DFT results

Within SevenNet-l3i5 (machine-learned potential), Ba2UCoS6 (Fm-3m) is found to have a conventional cell volume of 932.0 Å³ and a number of formula units Z of 4.